Calculated properties

We ran HSE06 on Sr3GeO5 (space group P-43m) and found that its formation energy is -2.56 eV atom⁻¹.
When Ga<sub>2</sub>IrCo (space group Fm-3m) is calculated with r2SCAN (remark: metallic, and in good metals electrons carry most of the heat), the Pugh's ratio B/G is 2.98, the longitudinal sound velocity is 4.82 km/s, the transverse elastic wave velocity v<sub>t</sub> is 2.32 km/s, the average elastic wave velocity v<sub>m</sub> is 2.61 km/s, the Debye temperature is 330 K and the minimum lattice thermal conductivity is 0.95 W m-1 K-1.